Within r²SCAN+rVV10, Fe5CoPd3Pt (Pmm2) (remark: another spin order may be lower) is found to have a total spin moment per formula unit of 18.86 μB.
Within r2SCAN, SrPt2Si2 (P4/nmm) is found to have a total spin moment per formula unit of 0.00 μB.